Computed values

Crystal, Symmetry, Method, Remark, Result
monoclinic Ga₂Te₅, "C2/m, no. 12", rVV10, -, volume of the conventional unit cell 461.5 Å³; number of formula units Z 2; volume per atom 32.96 Å³
triclinic MnAlF₆, "P1̄, no. 2", r2SCAN+U, -, volume of the unit cell (8 atoms) 91.76 Å³
cubic PtBi₂, -, SevenNet-0 (machine-learned potential), -, cell volume 319.3 Å³; number of formula units Z 4
tetragonal CdCu₂I₄, "I4̄2m, no. 121", GFN1-xTB (tight binding), -, conventional cell volume 467.2 Å³; number of formula units Z 2
orthorhombic WVSiN, "Pmm2, no. 25", DFT (PBE), doubtful, unit cell volume 49.20 Å³; number of atoms in the cell 4
orthorhombic Pr₂Cd₅, "Ibam, no. 72", r2SCAN meta-GGA, -, cell volume (28 atoms) 721.3 Å³
monoclinic Cd₃Ga₃Sb₃SeS₂, "Cm, no. 8", r2SCAN meta-GGA, -, unit-cell volume (24 atoms) 664.6 Å³
Ge3Sn6C, R3m, HSEsol, -, conventional cell volume (hexagonal axes) 797.5 Å³; number of formula units Z 3
CoTcCl6, P2/m, r2SCAN+U+rVV10, -, unit-cell volume 370.7 Å³; number of formula units Z 2
monoclinic CsCuAs, "C2/m, no. 12", HSE12s, -, unit cell volume 385.3 Å³; number of atoms in the cell 12; volume per atom 32.11 Å³
monoclinic Au₂GaSe₃, "Cc, no. 9", N12, -, unit cell volume 593.3 Å³; number of atoms in the cell 24; volume per atom 24.72 Å³
trigonal TiBr₂, "P3̄m1, no. 164", DFT (PBEsol), it relaxed far from the starting structure, unit cell volume 70.20 Å³; number of formula units Z 1; volume per atom 23.40 Å³
monoclinic CuPdCo₂O₄, "P2/m, no. 10", DFT (PBEsol), -, unit cell volume (Z = 1) 78.92 Å³; volume per atom 9.864 Å³
trigonal In₈TeS₃Se₄, "P3m1, no. 156", r2SCAN+D3(BJ), -, unit cell volume 466.5 Å³; number of formula units Z 1
orthorhombic In₃Sn, "Cmmm, no. 65", DFT (PBEsol), -, unit cell volume 210.3 Å³; number of formula units Z 2
monoclinic PbGeSi₂O₈, "C2, no. 5", SevenNet-0 (machine-learned potential), -, unit-cell volume (Z = 2) 386.1 Å³